Computed values

r2SCAN+rVV10 gives MnPS3 [R-3] a rms displacement at 298 K (Mn, c) of 0.150 Å, a rms displacement at 298 K (Mn, perpendicular to c) of 0.107 Å, a rms displacement at 298 K (P, c) of 0.113 Å, a rms displacement at 298 K (P, perpendicular to c) of 0.085 Å, a rms displacement at 298 K (S, c) of 0.125 Å and a rms displacement at 298 K (S, perpendicular to c) of 0.098 Å. r2SCAN meta-GGA predicts that Zr2O(AsO4)2 [Cmce] has a rms displacement at 298 K (Zr, a) of 0.065 Å, a rms displacement at 298 K (Zr, b) of 0.058 Å, a rms displacement at 298 K (Zr, c) of 0.065 Å, a rms displacement at 298 K (As, a) of 0.069 Å, a rms displacement at 298 K (As, b) of 0.059 Å and a rms displacement at 298 K (As, c) of 0.058 Å. r2SCAN meta-GGA predicts that As3 La1 Zn3 [#62] has a rms displacement at 298 K (As, a) of 0.093 Å, a rms displacement at 298 K (As, b) of 0.089 Å and a rms displacement at 298 K (As, c) of 0.094 Å. r2SCAN+rVV10 predicts that AgAlTeSe [Cc] has a rms displacement at 298 K (Ag, a) of 0.177 Å, a rms displacement at 298 K (Ag, b) of 0.177 Å, a rms displacement at 298 K (Ag, c) of 0.178 Å, a rms displacement at 298 K (Al, a) of 0.122 Å, a rms displacement at 298 K (Al, b) of 0.118 Å and a rms displacement at 298 K (Al, c) of 0.117 Å. r2SCAN+U predicts that V$_{2}$(SO$_{4}$)$_{3}$ (vanadium(III) sulphate) [#15] has a rms displacement at 298 K (V, a) of 0.066 Å, a rms displacement at 298 K (V, b) of 0.079 Å, a rms displacement at 298 K (V, c) of 0.072 Å, a rms displacement at 298 K (S, a) of 0.075 Å, a rms displacement at 298 K (S, b) of 0.079 Å and a rms displacement at 298 K (S, c) of 0.070 Å. r2SCAN meta-GGA gives Al2 O9 Sr3 Ti1 [#164] a rms displacement at 298 K (Sr, c) of 0.075 Å, a rms displacement at 298 K (Sr, perpendicular to c) of 0.075 Å, a rms displacement at 298 K (Al, c) of 0.059 Å, a rms displacement at 298 K (Al, perpendicular to c) of 0.060 Å, a rms displacement at 298 K (Ti, c) of 0.064 Å and a rms displacement at 298 K (Ti, perpendicular to c) of 0.066 Å. r2SCAN meta-GGA predicts that Be1 Cr1 Nd3 S7 [#173] has a rms displacement at 298 K (S, c) of 0.087 Å and a rms displacement at 298 K (S, perpendicular to c) of 0.090 Å. r2SCAN meta-GGA predicts that ordered Sr$_{0.5}$Ca$_{0.5}$Al$_{2}$O$_{4}$ [#44] has a rms displacement at 298 K (Al, a) of 0.074 Å, a rms displacement at 298 K (Al, b) of 0.068 Å, a rms displacement at 298 K (Al, c) of 0.070 Å, a rms displacement at 298 K (O, a) of 0.098 Å, a rms displacement at 298 K (O, b) of 0.094 Å and a rms displacement at 298 K (O, c) of 0.090 Å. r2SCAN+rVV10 predicts that Ag6SnTe4 [Fmm2] has a rms displacement at 298 K (Te, a) of 0.154 Å, a rms displacement at 298 K (Te, b) of 0.151 Å and a rms displacement at 298 K (Te, c) of 0.127 Å. r2SCAN meta-GGA predicts that In4 Mn1 S8 Sn1 [#160] has a rms displacement at 298 K (Mn, c) of 0.102 Å, a rms displacement at 298 K (Mn, perpendicular to c) of 0.118 Å, a rms displacement at 298 K (In, c) of 0.124 Å, a rms displacement at 298 K (In, perpendicular to c) of 0.105 Å, a rms displacement at 298 K (Sn, c) of 0.111 Å and a rms displacement at 298 K (Sn, perpendicular to c) of 0.099 Å. r2SCAN meta-GGA gives Ca1 O10 S3 [#14] a rms displacement at 298 K (O, a) of 0.151 Å, a rms displacement at 298 K (O, b) of 0.141 Å and a rms displacement at 298 K (O, c) of 0.144 Å. r2SCAN meta-GGA gives B6 Dy4 O15 [#15] a rms displacement at 298 K (Dy, a) of 0.062 Å, a rms displacement at 298 K (Dy, b) of 0.065 Å, a rms displacement at 298 K (Dy, c) of 0.063 Å, a rms displacement at 298 K (B, a) of 0.065 Å, a rms displacement at 298 K (B, b) of 0.061 Å and a rms displacement at 298 K (B, c) of 0.064 Å.